First-principles data

Q: What does DFT-r2SCAN give for ScCu2Zn10 (space group Fmmm)?
A: The bandwidth of hyperbolic dispersion is 0.00 eV and the interband ε$_{2}$ averaged over 800–2500 nm is 47.

Q: What does DFT-r2SCAN give for the Gd-Pd-Tl compound GdPdTl (space group P-62m, hexagonal)?
A: The bandwidth of hyperbolic dispersion is 0.00 eV and the interband ε$_{2}$ averaged over 800–2500 nm is 30.

Task: estimate the DFT-r2SCAN result for the Pt-Ga-Sn compound Pt$_{3}$Ga$_{2}$Sn (space group P2$_{1}$/m, monoclinic).
Answer: bandwidth of hyperbolic dispersion 0.00 eV and interband ε$_{2}$ averaged over 800–2500 nm 37

Task: estimate the DFT-r2SCAN result for Rh2PtIn3 (space group P-3m1).
Answer: bandwidth of hyperbolic dispersion 0.00 eV and interband ε$_{2}$ averaged over 800–2500 nm 18

Task: estimate the DFT-r2SCAN result for LiBaTl4 (space group Cmcm).
Answer: bandwidth of hyperbolic dispersion 0.00 eV and interband ε$_{2}$ averaged over 800–2500 nm 54

Task: estimate the DFT-r2SCAN result for the Y-Zr-Ni compound YZr$_{2}$Ni (space group P4mm, tetragonal).
Answer: bandwidth of hyperbolic dispersion 0.00 eV and interband ε$_{2}$ averaged over 800–2500 nm 47

Task: estimate the DFT-r2SCAN result for Ba2Zn3Al5 (space group Ibam).
Answer: bandwidth of hyperbolic dispersion 0.00 eV and interband ε$_{2}$ averaged over 800–2500 nm 22

Task: estimate the DFT-r2SCAN result for the Zr-Co-Ir compound Zr$_{5}$Co$_{2}$Ir (space group I4/mcm, tetragonal).
Answer: bandwidth of hyperbolic dispersion 0.00 eV and interband ε$_{2}$ averaged over 800–2500 nm 52

Task: estimate the DFT-r2SCAN result for magnesium palladium silicide (Mg$_{3}$Pd$_{4}$Si) (space group I4/mmm, tetragonal).
Answer: bandwidth of hyperbolic dispersion 0.00 eV and interband ε$_{2}$ averaged over 800–2500 nm 20

Q: What does DFT-r2SCAN give for the Na-Pd-Pb compound NaPdPb (space group Fmmm, orthorhombic)?
A: The bandwidth of hyperbolic dispersion is 0.00 eV and the interband ε$_{2}$ averaged over 800–2500 nm is 19.

Task: estimate the DFT-r2SCAN result for the Ba-Sr-Ca-Pd compound BaSrCa$_{2}$Pd (space group P4/mmm, tetragonal).
Answer: bandwidth of hyperbolic dispersion 0.00 eV and interband ε$_{2}$ averaged over 800–2500 nm 24

Task: estimate the DFT-r2SCAN result for the La-Ag-Ga-Al compound La$_{2}$AgGa$_{4}$Al$_{3}$ (space group P-4m2, tetragonal).
Answer: bandwidth of hyperbolic dispersion 0.00 eV and interband ε$_{2}$ averaged over 800–2500 nm 43

Q: What does DFT-r2SCAN give for Yb(NH$_{2}$)$_{2}$ (space group I4$_{1}$/amd, tetragonal)?
A: The bandwidth of hyperbolic dispersion is 0.00 eV and the interband ε$_{2}$ averaged over 800–2500 nm is 1.7.

Task: estimate the DFT-r2SCAN result for the Ta-Nb-W compound Ta$_{5}$Nb$_{5}$W$_{2}$ (space group C2/m, monoclinic).
Answer: bandwidth of hyperbolic dispersion 0.00 eV and interband ε$_{2}$ averaged over 800–2500 nm 35

Q: What does r2SCAN+rVV10 give for the Sr-Ca-Bi compound SrCaBi (space group P4/nmm, tetragonal)?
A: The bandwidth of hyperbolic dispersion is 0.02 eV and the interband ε$_{2}$ averaged over 800–2500 nm is 4.9.

Q: What does DFT-r2SCAN give for Zr3Ag (space group Imm2)?
A: The bandwidth of hyperbolic dispersion is 0.00 eV and the interband ε$_{2}$ averaged over 800–2500 nm is 54.

Q: What does DFT-r2SCAN give for the La-Ni-Pt-Zn compound La$_{2}$NiPt$_{3}$Zn$_{4}$ (space group P-4m2, tetragonal)?
A: The bandwidth of hyperbolic dispersion is 0.00 eV and the interband ε$_{2}$ averaged over 800–2500 nm is 46.

Q: What does DFT-r2SCAN give for barium lanthanum fluoride (Ba$_{2}$LaF$_{8}$) (space group Immm, orthorhombic)?
A: The bandwidth of hyperbolic dispersion is 0.38 eV and the interband ε$_{2}$ averaged over 800–2500 nm is 1.8.

Task: estimate the DFT-r2SCAN result for the La-Mg-Zn compound La$_{2}$Mg$_{15}$Zn$_{2}$ (space group R-3m, rhombohedral).
Answer: bandwidth of hyperbolic dispersion 0.00 eV and interband ε$_{2}$ averaged over 800–2500 nm 61

Task: estimate the DFT-r2SCAN result for the Cu-Zn compound Cu$_{5}$Zn$_{2}$ (space group C2/c, monoclinic).
Answer: bandwidth of hyperbolic dispersion 0.00 eV and interband ε$_{2}$ averaged over 800–2500 nm 25

Q: What does DFT-r2SCAN give for Mg3RhIn3Ge2 (space group P-62m)?
A: The bandwidth of hyperbolic dispersion is 0.00 eV and the interband ε$_{2}$ averaged over 800–2500 nm is 21.

Q: What does DFT-r2SCAN give for the Sr-Pd-Au-Ga compound Sr$_{2}$PdAu$_{3}$Ga$_{4}$ (space group P-4m2, tetragonal)?
A: The bandwidth of hyperbolic dispersion is 0.00 eV and the interband ε$_{2}$ averaged over 800–2500 nm is 44.

Task: estimate the DFT-r2SCAN result for CaNiIr2Ga4 (space group R-3m).
Answer: bandwidth of hyperbolic dispersion 0.00 eV and interband ε$_{2}$ averaged over 800–2500 nm 28

Task: estimate the DFT-r2SCAN result for the Y-Mg-Rh-Pt compound Y$_{3}$Mg$_{3}$RhPt$_{2}$ (space group P-62m, hexagonal).
Answer: bandwidth of hyperbolic dispersion 0.00 eV and interband ε$_{2}$ averaged over 800–2500 nm 42